Simulation summary

When CdI2-type tin(IV) selenide (temperature: 900, bands: hse06) is calculated with Boltzmann transport at a constant relaxation time (r2SCAN's bands fitted to HSE06's, with spin-orbit coupling), the Seebeck coefficient without doping at 900 K is -304 μV/K.